Within DFT-PBEsol, perovskite NaSbO3 in Pnma is found to have a conventional cell volume of 229.0 Å³ and a number of formula units Z of 4. Within r²SCAN+U, Ag2Cu3F8 in P-1 is found to have a conventional cell volume of 176.7 Å³ and a number of formula units Z of 1. cubic AuCd3 in Pm-3m, No. 221 was studied in DFT-r2SCAN, where its conventional cell volume equals 78.92 Å³ and its number of atoms in the cell equals 4. triclinic NiO10U3 in P-1, No. 2 was studied in r²SCAN+U, where its conventional cell volume equals 201.0 Å³ and its number of formula units Z equals 1.